Simulation summary

crystal, space group, case, theory, remark, result
BaLa2H8, Immm, -, r2SCAN shifted to the HSE06 gap, -, theoretical E_onset − E_g 0.60 eV; direct optical absorption onset E_onset at 10 μm⁻¹ 3.13 eV; 589 nm absorption coefficient due to k-conserving transitions 0.00 per μm; maximum theoretical PV efficiency for a 0.5-micrometer-thick absorber (direct absorption only) 4.1 %
YAuSn, P6_3mc, -, PBEsol + SOC, -, temperature coefficient of resistance (TCR) at 300 K 0.35 % per K; 77 K resistivity 9.4 μΩ·cm; electrical resistivity ρ at 300 K of a 8 nm wire oriented along the most favourable of the three axes 120 μΩ·cm; current-weighted MFP at 300 K 29 nm; Drude relaxation time at 300 K 36 fs; κ_el at 300 K from the Wiedemann–Franz relation 16 W/mK
zinc-blende ZnSe, F-43m, Al on Zn's site next to N on Se's site, HSE06, -, complex binding energy (positive if bound) for E_F at the VBM 1.01 eV; complex binding energy (positive if bound) for E_F at midgap 1.01 eV; complex binding energy (positive if bound) for E_F at the CBM 1.01 eV; complex binding energy (positive if bound) for neutral defects 3.43 eV
CaHfTi2O7, P-1, "missing Ti atom, Wyckoff 2i, at 0.08 0.48 0.25 in direct coordinates", r2SCAN with HSE06 band edges, -, "zero-phonon line for electron capture in charge state 0 2.73 eV; lattice reorganization energy λ (e⁻ capture, initial q = 0) 1.23 eV; ⟨ħω⟩ (e⁻ capture, initial q = 0) 62 meV; Huang–Rhys factor S (lower bound, electron capture, q = 0) 19.7; classical barrier for nonradiative electron capture in the 0 charge state 0.46 eV; peak photon energy emitted if electron capture by the 0 charge state is radiative 1.50 eV"
AgSeF6, Fm-3m, in the AgTeF6 lattice, r2SCAN, -, average distance from each atom to its closest neighbor 1.935 Å; mean distance d_avg of the 6 nearest atoms from the Se site 1.863 Å
GeSe2, P-3m1, -, HSE06+D3, -, net spin moment 0.00 μ_B/atom
Ag2CuSnSe4, I-4, -, SevenNet-l3i5 (machine-learned potential), -, G_Hill 11.61 GPa; VRH-averaged elastic modulus E 32.33 GPa; c11 59.72 GPa; c12 47.42 GPa; c13 44.68 GPa; c33 56.41 GPa
BeZn3SeTe3, Amm2, -, r2SCAN, -, "min. optical phonon freq. at Γ (imag. as negative) 48.56 1/cm; mean κ_lat (T = 300 K) 13.64 W/mK; mean phonon thermal conductivity κ_ph at 300 K, excluding phonon-isotope scattering 14.41 W/mK"
orthorhombic SiAs2, Pbam, "Sn incorporated on the As sublattice, Wyckoff site 4h, x = 0.1, y = 0.61, z = 0.5", HSE06, further charges may be stable, transition level ε(-1/0) measured from the VBM 0.56 eV; transition level ε(-1/0) measured down from the CBM 0.94 eV
ZnCrN2, I-42d, -, r2SCAN, -, local magnetic moment on Cr 1.69 Bohr magnetons; local magnetic moment on N -0.08 Bohr magnetons
CaMg12, I4/mmm, -, r2SCAN, -, "resistivity × MFP, worst axis 18.6 ×10⁻¹⁶ Ω m²"
RbNaHg2Br6, R-3, -, r2SCAN+rVV10, -, ΔE_hull 47 meV per atom; crystal binding energy relative to isolated atoms 2.29 eV per atom; mass density 4.60 g/cc; DFT+SOC formation energy -1.047 eV per atom